{"formula": "Cu3ZnW4O16", "sg": "P1", "xc": "r2SCAN+U", "energy above the convex hull [meV atom⁻¹]": 3, "density [g/cm^3]": 7.79}
{"formula": "Pb3Pa2Se8", "sg": "C2/m", "xc": "r2SCAN+rVV10", "energy above the convex hull [meV atom⁻¹]": 74, "atomisation energy per atom [eV/atom]": 4.47, "density [g/cm^3]": 6.97, "formation enthalpy with spin-orbit coupling [eV/atom]": -0.999}
{"formula": "ThOSe", "sg": "No. 129", "expt.": "density 9.61 g/cm³ (PbFCl type, directly measured density)", "xc": "r2SCAN meta-GGA", "energy above the convex hull [meV atom⁻¹]": 0.0, "atomisation energy per atom [eV/atom]": 6.99, "density [g/cm^3]": 9.42, "formation enthalpy with spin-orbit coupling [eV/atom]": -3.223}
{"formula": "uvarovite (Cr2Ca3Si3O12)", "expt.": "density 3.9 g/cm³ (uvarovite, 298 K)", "xc": "r2SCAN+U", "energy above the convex hull [meV atom⁻¹]": 0.0, "density [g/cm^3]": 3.84}
{"formula": "SnCs3PS7", "sg": "No. 2", "xc": "r2SCAN+rVV10", "energy above the convex hull [meV atom⁻¹]": 0.0, "atomisation energy per atom [eV/atom]": 3.54, "density [g/cm^3]": 3.45, "formation enthalpy with spin-orbit coupling [eV/atom]": -0.970}
{"formula": "FeNiMg30O32", "sg": "No. 123", "xc": "r2SCAN+U", "energy above the convex hull [meV atom⁻¹]": 5, "density [g/cm^3]": 3.77}
{"formula": "C12H12F4O8Zn", "sg": "P-1", "xc": "r2SCAN+rVV10", "energy above the convex hull [meV atom⁻¹]": 269, "atomisation energy per atom [eV/atom]": 4.76, "density [g/cm^3]": 2.00}
{"formula": "Mo2CaO4", "sg": "No. 63", "xc": "r2SCAN+U", "energy above the convex hull [meV atom⁻¹]": 31, "density [g/cm^3]": 5.85}
{"formula": "RhMnCs2S4", "sg": "No. 15", "xc": "r2SCAN+rVV10", "energy above the convex hull [meV atom⁻¹]": 126, "atomisation energy per atom [eV/atom]": 3.85, "density [g/cm^3]": 4.13}
{"formula": "Ag2GeS3", "sg": "No. 14", "expt.": "Ag2GeS3 (orthorhombic, Cmc21): density 4.828 g/cm³ (calculated from lattice parameters, X-ray)", "xc": "r2SCAN meta-GGA", "energy above the convex hull [meV atom⁻¹]": 11, "atomisation energy per atom [eV/atom]": 3.37, "density [g/cm^3]": 4.78}
{"formula": "RbCo2SbCl8", "sg": "R-3", "xc": "r2SCAN+U+rVV10", "energy above the convex hull [meV atom⁻¹]": 77, "density [g/cm^3]": 3.20, "formation enthalpy with spin-orbit coupling [eV/atom]": -1.181}
{"formula": "LiSrTeI", "sg": "R-3m", "xc": "r2SCAN+rVV10", "energy above the convex hull [meV atom⁻¹]": 31, "atomisation energy per atom [eV/atom]": 3.55, "density [g/cm^3]": 4.18, "formation enthalpy with spin-orbit coupling [eV/atom]": -1.660}
{"formula": "VBiSbO6", "sg": "No. 15", "xc": "r2SCAN+U", "energy above the convex hull [meV atom⁻¹]": 49, "density [g/cm^3]": 6.83, "formation enthalpy with spin-orbit coupling [eV/atom]": -1.804}
{"formula": "C20H14S2", "sg": "No. 2", "xc": "r2SCAN+rVV10", "energy above the convex hull [meV atom⁻¹]": 172, "atomisation energy per atom [eV/atom]": 5.32, "density [g/cm^3]": 1.41}
{"formula": "PuBa2Cs2O6", "sg": "No. 12", "xc": "r2SCAN+U", "energy above the convex hull [meV atom⁻¹]": 42, "density [g/cm^3]": 5.68}
{"formula": "Mg2HF3", "sg": "No. 38", "xc": "r2SCAN meta-GGA", "energy above the convex hull [meV atom⁻¹]": 14, "atomisation energy per atom [eV/atom]": 4.33, "density [g/cm^3]": 2.76}
{"formula": "BaBiCoO4", "sg": "P-1", "xc": "r2SCAN+U", "energy above the convex hull [meV atom⁻¹]": 92, "density [g/cm^3]": 6.04, "formation enthalpy with spin-orbit coupling [eV/atom]": -1.721}
{"formula": "RhMgNa2F8", "sg": "No. 65", "xc": "r2SCAN meta-GGA", "energy above the convex hull [meV atom⁻¹]": 72, "atomisation energy per atom [eV/atom]": 4.03, "density [g/cm^3]": 3.45}
{"formula": "C10H13ClN6O3", "sg": "No. 2", "xc": "r2SCAN+rVV10", "energy above the convex hull [meV atom⁻¹]": 224, "atomisation energy per atom [eV/atom]": 4.70, "density [g/cm^3]": 1.65}
{"formula": "Pu2CoBa3O9", "sg": "No. 164", "xc": "r2SCAN+U", "energy above the convex hull [meV atom⁻¹]": 0.0, "density [g/cm^3]": 7.99, "formation enthalpy with spin-orbit coupling [eV/atom]": -3.042}
{"formula": "GaK2I3", "sg": "No. 71", "xc": "r2SCAN+rVV10", "energy above the convex hull [meV atom⁻¹]": 76, "atomisation energy per atom [eV/atom]": 2.74, "density [g/cm^3]": 3.63, "formation enthalpy with spin-orbit coupling [eV/atom]": -1.189}
{"formula": "ErCl3", "sg": "C2/m", "expt.": "density 3.77 g/cm³", "xc": "r2SCAN+rVV10", "remark": "4f levels left out", "energy above the convex hull [meV atom⁻¹]": 12, "density [g/cm^3]": 3.92}
{"formula": "WAlCa2O6", "sg": "No. 14", "xc": "r2SCAN+U", "energy above the convex hull [meV atom⁻¹]": 26, "density [g/cm^3]": 5.85}
{"formula": "BaSmCuTeSe2", "sg": "Cmcm", "xc": "r2SCAN+rVV10", "remark": "4f levels left out", "energy above the convex hull [meV atom⁻¹]": 30, "density [g/cm^3]": 6.12, "formation enthalpy with spin-orbit coupling [eV/atom]": -1.691}
{"formula": "Tb2PrRb3Se6", "sg": "No. 12", "xc": "r2SCAN+rVV10", "remark": "4f levels left out", "energy above the convex hull [meV atom⁻¹]": 3, "density [g/cm^3]": 5.29}
{"formula": "Ga2Se2S", "sg": "No. 109", "xc": "r2SCAN+rVV10", "energy above the convex hull [meV atom⁻¹]": 54, "atomisation energy per atom [eV/atom]": 3.59, "density [g/cm^3]": 4.06}
{"formula": "HgNa2Rb2As2", "sg": "No. 166", "xc": "r2SCAN+rVV10", "energy above the convex hull [meV atom⁻¹]": 49, "atomisation energy per atom [eV/atom]": 2.01, "density [g/cm^3]": 3.86, "formation enthalpy with spin-orbit coupling [eV/atom]": -0.477}
{"formula": "C4H24B2MgN4", "sg": "No. 18", "xc": "r2SCAN+rVV10", "energy above the convex hull [meV atom⁻¹]": 162, "atomisation energy per atom [eV/atom]": 3.71, "density [g/cm^3]": 1.10}
{"formula": "NaK5O2Cl2", "sg": "No. 38", "xc": "r2SCAN+rVV10", "energy above the convex hull [meV atom⁻¹]": 36, "atomisation energy per atom [eV/atom]": 3.04, "density [g/cm^3]": 2.18}
{"formula": "Gd2CuSe4O12", "sg": "No. 14", "xc": "r2SCAN+U", "energy above the convex hull [meV atom⁻¹]": 0.0, "density [g/cm^3]": 5.26}
{"formula": "YCl3", "sg": "C2/m", "expt.": "cohesive energy 4.64 eV per atom (heats of formation), density 2.67 g/cm³", "xc": "r2SCAN+rVV10", "energy above the convex hull [meV atom⁻¹]": 29, "atomisation energy per atom [eV/atom]": 4.75, "density [g/cm^3]": 2.71}
{"formula": "UBeKS4", "sg": "No. 11", "xc": "r2SCAN meta-GGA", "energy above the convex hull [meV atom⁻¹]": 61, "atomisation energy per atom [eV/atom]": 4.58, "density [g/cm^3]": 4.34, "formation enthalpy with spin-orbit coupling [eV/atom]": -1.464}